Calculated properties

CdTl₂GeTe₄ in I4̄2m
functional: r2SCAN+rVV10
density: 7.24 g/cm³
energy above competing phases: -14 meV/atom
cohesive energy: 2.84 eV/atom

LiMgRhAs in F-43m
functional: GGA-PBEsol
density: 6.10 g/cm³
states at Fermi level: 0.46 per eV per atom

InLiI₂ in P6₃/mmc
functional: r2SCAN+rVV10
density: 4.71 g/cm³
energy above competing phases: 54 meV/atom
cohesive energy: 2.67 eV/atom

La₂BaO₄ in Cmcm
functional: r²SCAN
density: 6.18 g/cm³
energy above competing phases: 39 meV/atom
cohesive energy: 6.43 eV/atom

Ag₃SbSe₃ in R3c
functional: r2SCAN+rVV10
density: 6.73 g/cm³
energy above competing phases: 23 meV/atom
cohesive energy: 3.08 eV/atom

ZnGdCl₅ in P4/n
functional: r²SCAN
density: 3.47 g/cm³
energy above competing phases: 31 meV/atom
cohesive energy: 3.76 eV/atom

Fe₈As in I4/mmm
functional: r²SCAN
density: 7.91 g/cm³
energy above competing phases: 35 meV/atom
cohesive energy: 4.47 eV/atom
states at Fermi level: 0.63 per eV per atom

Hf2Ni2Sn in P3m1
functional: r²SCAN
density: 11.06 g/cm³
cohesive energy: 5.42 eV/atom
states at Fermi level: 0.69 per eV per atom

PdRb₂F₆ in Fm3̄m
functional: r²SCAN
density: 4.17 g/cm³
cohesive energy: 3.55 eV/atom

GaLiAs₂O₇ in C2
functional: r²SCAN
density: 4.52 g/cm³
energy above competing phases: -3 meV/atom
cohesive energy: 4.41 eV/atom
observed: GaLiAs2O7 (monoclinic): density = 4.543 g/cm³ (X-ray density from lattice parameters)

NaSc(CO3)2 in R-3
functional: r²SCAN
density: 2.83 g/cm³
energy above competing phases: -106 meV/atom
cohesive energy: 5.98 eV/atom

Yb₂AsS in R3̄m
functional: r²SCAN
density: 8.10 g/cm³
cohesive energy: 4.45 eV/atom
states at Fermi level: 2.18 per eV per atom

UZrTe8 in P4/mcc
functional: r²SCAN
density: 6.51 g/cm³
energy above competing phases: 64 meV/atom
cohesive energy: 3.55 eV/atom
states at Fermi level: 0.22 per eV per atom

Sr4Co2Fe2O11 in P2/m
functional: r2SCAN+U
density: 5.48 g/cm³

In₂La₅KN₂ in Pmma
functional: GGA-PBE
density: 5.84 g/cm³
energy above competing phases: 97 meV/atom
cohesive energy: 4.43 eV/atom
states at Fermi level: 0.59 per eV per atom

ordered Rb₀.₅Na₀.₅ZnSb in P3̄m1
functional: r²SCAN
density: 4.52 g/cm³
energy above competing phases: -3 meV/atom
cohesive energy: 2.10 eV/atom

Pt₄Lu₃Si₄ in Immm
functional: r²SCAN
density: 12.06 g/cm³
energy above competing phases: 31 meV/atom
cohesive energy: 6.10 eV/atom
states at Fermi level: 0.49 per eV per atom

AlEuCs₂O₄ in I4̄
functional: r²SCAN
density: 5.13 g/cm³
energy above competing phases: 94 meV/atom
cohesive energy: 4.84 eV/atom

TiBa₂OF₆ in Cc
functional: r²SCAN
density: 4.89 g/cm³
energy above competing phases: 7 meV/atom
cohesive energy: 5.67 eV/atom

iron mononitride in F4̄3m
functional: r²SCAN
density: 5.30 g/cm³
energy above competing phases: -106 meV/atom
cohesive energy: 4.88 eV/atom

NiYF₇ in P312
functional: r2SCAN+U
density: 3.63 g/cm³

Ni₄CaB in P6/mmm
functional: r²SCAN
density: 6.48 g/cm³
energy above competing phases: -10 meV/atom
cohesive energy: 4.76 eV/atom
states at Fermi level: 0.52 per eV per atom

MoZrI₂Br₄ in C2/m
functional: r2SCAN+U
density: 4.43 g/cm³
energy above competing phases: 64 meV/atom

inverse spinel magnesium cobaltite in Imma
functional: r²SCAN
density: 5.06 g/cm³
energy above competing phases: 98 meV/atom
cohesive energy: 4.96 eV/atom

Be(HF2)F in I212121
functional: GGA-PBE
density: 1.52 g/cm³
energy above competing phases: 1 meV/atom
cohesive energy: 4.46 eV/atom

Bi₂ZrCs₂ in Ibam
functional: GGA-PBE
density: 5.04 g/cm³
energy above competing phases: 1 meV/atom
cohesive energy: 2.92 eV/atom

PdLaCaH₅ in I4mm
functional: r²SCAN
density: 5.11 g/cm³
energy above competing phases: 27 meV/atom
cohesive energy: 3.36 eV/atom
states at Fermi level: 0.10 per eV per atom

InSm₂Ge₂ in P4/mbm
functional: r²SCAN
density: 7.80 g/cm³
energy above competing phases: -19 meV/atom
states at Fermi level: 0.41 per eV per atom

ZnNd₂O₄ in I4̄m2
functional: r²SCAN
density: 7.07 g/cm³

Cr₃GeC in Cmcm
functional: GGA-PBEsol
density: 7.34 g/cm³
states at Fermi level: 1.09 per eV per atom

(NH₄)₂B₄O₇·H₂O in C2
functional: r2SCAN+rVV10
density: 1.59 g/cm³
energy above competing phases: 29 meV/atom
cohesive energy: 4.86 eV/atom

RuMgSb in P4/nmm
functional: r²SCAN
density: 7.00 g/cm³
energy above competing phases: -29 meV/atom
cohesive energy: 3.88 eV/atom
states at Fermi level: 0.61 per eV per atom